{"compound": "SnTi2Zn", "space_group": "I4/mmm, No. 139", "method": "r²SCAN", "Sn 5p electron count per atom (filled states)": 3.5, "barycentre of the filled part of the Sn 5p band referenced to the Fermi energy [eV]": -3.36}
{"compound": "Cl6Cs2InMn", "space_group": "R-3m, No. 166", "method": "r2SCAN+U+rVV10", "In 5p electron count per atom (filled states)": 1.2, "Cl 3p electron count per atom (filled states)": 5.6, "band center ε_3p − E_VBM of occupied Cl states [eV]": -3.82}
{"compound": "C10H9Cl2NO3", "space_group": "P-1", "method": "r2SCAN+rVV10", "N 2p electron count per atom (filled states)": 1.8, "band center ε_2p − E_VBM of occupied N states [eV]": -7.94, "Cl 3p electron count per atom (filled states)": 5.0, "band center ε_3p − E_VBM of occupied Cl states [eV]": -3.60}
{"compound": "ordered Mg2In1.5Ga1.5", "space_group": "I-43d, No. 220", "method": "r²SCAN", "In 5s electron count per atom (filled states)": 1.3, "barycentre of the filled part of the In 5s band referenced to the Fermi energy [eV]": -5.60, "In 5p electron count per atom (filled states)": 2.4, "barycentre of the filled part of the In 5p band referenced to the Fermi energy [eV]": -3.40, "Ga 4s electron count per atom (filled states)": 1.4, "barycentre of the filled part of the Ga 4s band referenced to the Fermi energy [eV]": -6.38}
{"compound": "SrFe2Cl8", "space_group": "C2/c", "method": "r2SCAN+U+rVV10", "Fe 3d electron count per atom (filled states)": 5.8, "band center ε_3d − E_VBM of occupied Fe states [eV]": -5.16, "Cl 3p electron count per atom (filled states)": 5.6, "band center ε_3p − E_VBM of occupied Cl states [eV]": -1.46}
{"compound": "CaLaTe2", "space_group": "P4/mmm, No. 123", "method": "r2SCAN+rVV10", "La 5d electron count per atom (filled states)": 2.3, "La 4f electron count per atom (filled states)": 0.2, "barycentre of the filled part of the La 4f band referenced to the Fermi energy [eV]": -2.37, "Te 5s electron count per atom (filled states)": 1.7, "barycentre of the filled part of the Te 5s band referenced to the Fermi energy [eV]": -12.30, "Te 5p electron count per atom (filled states)": 4.8}
{"compound": "Ac2Cl2Si", "space_group": "P-3m1, No. 164", "method": "r2SCAN+rVV10", "Ac 6d electron count per atom (filled states)": 1.7, "band center ε_6d − E_VBM of occupied Ac states [eV]": -2.44, "Ac 5f electron count per atom (filled states)": 0.3, "band center ε_5f − E_VBM of occupied Ac states [eV]": -2.68, "Si 3p electron count per atom (filled states)": 3.2, "band center ε_3p − E_VBM of occupied Si states [eV]": -0.47}
{"compound": "Y8GeAs4S3", "space_group": "R-3m", "method": "r²SCAN", "Y 4d electron count per atom (filled states)": 2.0, "Ge 4s electron count per atom (filled states)": 1.3, "barycentre of the filled part of the Ge 4s band referenced to the Fermi energy [eV]": -8.41, "Ge 4p electron count per atom (filled states)": 3.3, "barycentre of the filled part of the Ge 4p band referenced to the Fermi energy [eV]": -1.86, "As 4s electron count per atom (filled states)": 1.5}
{"compound": "Hf2Co3Pt3", "space_group": "Pmmm", "method": "r²SCAN", "Hf 5d electron count per atom (filled states)": 3.1, "barycentre of the filled part of the Hf 5d band referenced to the Fermi energy [eV]": -3.49, "Co 3d electron count per atom (filled states)": 7.8, "barycentre of the filled part of the Co 3d band referenced to the Fermi energy [eV]": -1.97, "Pt 5d electron count per atom (filled states)": 8.9, "barycentre of the filled part of the Pt 5d band referenced to the Fermi energy [eV]": -4.14}
{"compound": "CdIn2Se4", "space_group": "I-42m", "method": "r2SCAN+rVV10", "Cd 4d electron count per atom (filled states)": 10, "band center ε_4d − E_VBM of occupied Cd states [eV]": -7.81, "In 5s electron count per atom (filled states)": 1.0, "band center ε_5s − E_VBM of occupied In states [eV]": -5.77, "In 5p electron count per atom (filled states)": 1.6, "Se 4p electron count per atom (filled states)": 4.7}
{"compound": "Hf4Fe3Ir", "space_group": "Pmmm", "method": "r²SCAN", "Hf 5d electron count per atom (filled states)": 3.1, "barycentre of the filled part of the Hf 5d band referenced to the Fermi energy [eV]": -2.64, "Fe 3d electron count per atom (filled states)": 6.9, "barycentre of the filled part of the Fe 3d band referenced to the Fermi energy [eV]": -1.67, "Ir 5d electron count per atom (filled states)": 7.9, "barycentre of the filled part of the Ir 5d band referenced to the Fermi energy [eV]": -3.79}
{"compound": "GaLaN", "space_group": "Cmcm, No. 63", "method": "r²SCAN", "La 5d electron count per atom (filled states)": 1.6, "barycentre of the filled part of the La 5d band referenced to the Fermi energy [eV]": -3.18, "La 4f electron count per atom (filled states)": 0.2, "barycentre of the filled part of the La 4f band referenced to the Fermi energy [eV]": -2.42, "Ga 4s electron count per atom (filled states)": 0.9, "barycentre of the filled part of the Ga 4s band referenced to the Fermi energy [eV]": -7.31}
{"compound": "NaBa3Eu3Si6O20", "space_group": "Ama2", "method": "r²SCAN", "Ba 5p electron count per atom (filled states)": 5.9, "band center ε_5p − E_VBM of occupied Ba states [eV]": -10.65, "Eu 5d electron count per atom (filled states)": 1.1, "band center ε_5d − E_VBM of occupied Eu states [eV]": -3.05, "Eu 4f electron count per atom (filled states)": 6.2, "band center ε_4f − E_VBM of occupied Eu states [eV]": -0.90}
{"compound": "Ag2Cl6Ga", "space_group": "C2/c, No. 15", "method": "r2SCAN+rVV10", "Ag 4d electron count per atom (filled states)": 9.7, "barycentre of the filled part of the Ag 4d band referenced to the Fermi energy [eV]": -2.81, "Ga 4s electron count per atom (filled states)": 0.9, "barycentre of the filled part of the Ga 4s band referenced to the Fermi energy [eV]": -8.84, "Ga 4p electron count per atom (filled states)": 1.5, "Cl 3p electron count per atom (filled states)": 5.4}
{"compound": "Ba2UBe2P4", "space_group": "C2/m", "method": "r²SCAN", "Ba 5p electron count per atom (filled states)": 6.0, "barycentre of the filled part of the Ba 5p band referenced to the Fermi energy [eV]": -14.20, "U 6d electron count per atom (filled states)": 2.7, "U 5f electron count per atom (filled states)": 2.9, "barycentre of the filled part of the U 5f band referenced to the Fermi energy [eV]": -1.26, "P 3p electron count per atom (filled states)": 4.0}
{"compound": "SrLaCuAlO5", "space_group": "Pbcm", "method": "r2SCAN+U", "Al 3p electron count per atom (filled states)": 0.7, "band center ε_3p − E_VBM of occupied Al states [eV]": -3.74, "O 2p electron count per atom (filled states)": 5.1, "band center ε_2p − E_VBM of occupied O states [eV]": -2.61}
{"compound": "InMg2Sc", "space_group": "P4/mmm, No. 123", "method": "r²SCAN", "Sc 3d electron count per atom (filled states)": 2.1, "barycentre of the filled part of the Sc 3d band referenced to the Fermi energy [eV]": -1.10, "In 5s electron count per atom (filled states)": 1.5, "barycentre of the filled part of the In 5s band referenced to the Fermi energy [eV]": -5.59, "In 5p electron count per atom (filled states)": 3.3, "barycentre of the filled part of the In 5p band referenced to the Fermi energy [eV]": -2.07}
{"compound": "Fe5Sn", "space_group": "P-3m1, No. 164", "method": "r²SCAN", "Fe 3d electron count per atom (filled states)": 6.8, "barycentre of the filled part of the Fe 3d band referenced to the Fermi energy [eV]": -2.61, "Sn 5s electron count per atom (filled states)": 1.4, "barycentre of the filled part of the Sn 5s band referenced to the Fermi energy [eV]": -8.86, "Sn 5p electron count per atom (filled states)": 3.4, "barycentre of the filled part of the Sn 5p band referenced to the Fermi energy [eV]": -4.30}
{"compound": "Ca2MnN4W", "space_group": "Pmn2_1, No. 31", "method": "r²SCAN", "Mn 3d electron count per atom (filled states)": 5.2, "band center ε_3d − E_VBM of occupied Mn states [eV]": -2.10, "W 5d electron count per atom (filled states)": 3.6, "band center ε_5d − E_VBM of occupied W states [eV]": -4.11, "N 2p electron count per atom (filled states)": 4.4, "band center ε_2p − E_VBM of occupied N states [eV]": -2.88}
{"compound": "Au8Ga2Sn", "space_group": "C2/m, No. 12", "method": "r²SCAN", "Au 5d electron count per atom (filled states)": 9.7, "barycentre of the filled part of the Au 5d band referenced to the Fermi energy [eV]": -4.58, "Ga 4s electron count per atom (filled states)": 1.4, "barycentre of the filled part of the Ga 4s band referenced to the Fermi energy [eV]": -6.55, "Ga 4p electron count per atom (filled states)": 2.2, "barycentre of the filled part of the Ga 4p band referenced to the Fermi energy [eV]": -4.14}
{"compound": "C9H13AgBr2N4S", "space_group": "P-1, No. 2", "method": "r2SCAN+rVV10", "H 1s electron count per atom (filled states)": 0.6, "band center ε_1s − E_VBM of occupied H states [eV]": -6.88, "S 3p electron count per atom (filled states)": 4.5, "band center ε_3p − E_VBM of occupied S states [eV]": -2.19, "Br 4p electron count per atom (filled states)": 5.7, "band center ε_4p − E_VBM of occupied Br states [eV]": -1.61}
{"compound": "At2Ba", "space_group": "P-62m, No. 189", "method": "r2SCAN+rVV10", "Ba 5p electron count per atom (filled states)": 6.0, "band center ε_5p − E_VBM of occupied Ba states [eV]": -12.69, "At 6p electron count per atom (filled states)": 5.7, "band center ε_6p − E_VBM of occupied At states [eV]": -1.36}
{"compound": "SeSn3Y5", "space_group": "P6_3/mcm, No. 193", "method": "r²SCAN", "Y 4d electron count per atom (filled states)": 2.0, "barycentre of the filled part of the Y 4d band referenced to the Fermi energy [eV]": -2.35, "Sn 5s electron count per atom (filled states)": 1.4, "barycentre of the filled part of the Sn 5s band referenced to the Fermi energy [eV]": -7.51, "Sn 5p electron count per atom (filled states)": 3.2, "barycentre of the filled part of the Sn 5p band referenced to the Fermi energy [eV]": -2.09}
{"compound": "Bi6MgO8(SO4)2", "space_group": "C2", "method": "r²SCAN", "O 2p electron count per atom (filled states)": 5.0, "band center ε_2p − E_VBM of occupied O states [eV]": -2.78}
{"compound": "Ge3O4", "space_group": "Pbam", "method": "r²SCAN", "Ge 4s electron count per atom (filled states)": 1.2, "band center ε_4s − E_VBM of occupied Ge states [eV]": -6.28, "Ge 4p electron count per atom (filled states)": 1.2, "band center ε_4p − E_VBM of occupied Ge states [eV]": -4.85, "O 2p electron count per atom (filled states)": 4.9, "band center ε_2p − E_VBM of occupied O states [eV]": -4.97}
{"compound": "Sn5SbSe4", "space_group": "I4/m", "method": "r2SCAN+rVV10", "Sn 5s electron count per atom (filled states)": 1.8, "barycentre of the filled part of the Sn 5s band referenced to the Fermi energy [eV]": -6.24, "Sn 5p electron count per atom (filled states)": 1.9, "Sb 5s electron count per atom (filled states)": 1.6, "barycentre of the filled part of the Sb 5s band referenced to the Fermi energy [eV]": -9.39, "Sb 5p electron count per atom (filled states)": 3.5}
{"compound": "L13 CuPt3", "method": "r²SCAN", "Pt 5d electron count per atom (filled states)": 9.0, "barycentre of the filled part of the Pt 5d band referenced to the Fermi energy [eV]": -3.45, "Cu 3d electron count per atom (filled states)": 9.8, "barycentre of the filled part of the Cu 3d band referenced to the Fermi energy [eV]": -2.06}
{"compound": "Ni3(P2O7)2", "space_group": "P21/c", "method": "r2SCAN+U", "Ni 3d electron count per atom (filled states)": 8.1, "barycentre of the filled part of the Ni 3d band referenced to the Fermi energy [eV]": -3.23, "P 3p electron count per atom (filled states)": 1.1, "barycentre of the filled part of the P 3p band referenced to the Fermi energy [eV]": -5.85, "O 2p electron count per atom (filled states)": 5.0, "barycentre of the filled part of the O 2p band referenced to the Fermi energy [eV]": -3.54}
{"compound": "AlFeIrTi", "space_group": "F-43m, No. 216", "method": "r²SCAN", "Ti 3d electron count per atom (filled states)": 2.9, "band center ε_3d − E_VBM of occupied Ti states [eV]": -2.77, "Fe 3d electron count per atom (filled states)": 7.0, "band center ε_3d − E_VBM of occupied Fe states [eV]": -1.52, "Ir 5d electron count per atom (filled states)": 8.0, "band center ε_5d − E_VBM of occupied Ir states [eV]": -3.79}
{"compound": "CPtSc3", "space_group": "Imma, No. 74", "method": "r²SCAN", "Sc 3d electron count per atom (filled states)": 1.7, "barycentre of the filled part of the Sc 3d band referenced to the Fermi energy [eV]": -2.18, "Pt 5d electron count per atom (filled states)": 9.0, "barycentre of the filled part of the Pt 5d band referenced to the Fermi energy [eV]": -3.35, "C 2p electron count per atom (filled states)": 3.6, "barycentre of the filled part of the C 2p band referenced to the Fermi energy [eV]": -2.30}
{"compound": "At2Gd2Si", "space_group": "P-3m1, No. 164", "method": "r2SCAN+rVV10", "Gd 5d electron count per atom (filled states)": 1.9, "band center ε_5d − E_VBM of occupied Gd states [eV]": -2.15, "Gd 4f electron count per atom (filled states)": 7.0, "band center ε_4f − E_VBM of occupied Gd states [eV]": -5.20, "Si 3p electron count per atom (filled states)": 3.3, "band center ε_3p − E_VBM of occupied Si states [eV]": -1.00}
{"compound": "B5LaO10Zn", "space_group": "P2_1/c, No. 14", "method": "r²SCAN", "La 5d electron count per atom (filled states)": 1.1, "band center ε_5d − E_VBM of occupied La states [eV]": -2.85, "La 4f electron count per atom (filled states)": 0.2, "band center ε_4f − E_VBM of occupied La states [eV]": -1.88, "Zn 3d electron count per atom (filled states)": 10, "band center ε_3d − E_VBM of occupied Zn states [eV]": -4.02}